{"compound": "Zr-Ru-Al compound ZrRu6Al5", "space_group": "Immm, no. 71", "method": "DFT (r2SCAN)", "E_hull [meV per atom]": 4, "E_coh per atom [eV/atom]": 5.84, "N(EF) [per eV per atom]": 0.79, "unrenormalised electronic heat capacity coefficient [mJ/(mol K²)]": 22.3, "crystal density [g cm⁻³]": 8.25}